SrPt2O5 [P42/mnm], (100) surface, on: cation by r²SCAN → cation-site NH3 adsorption energy -2.10 eV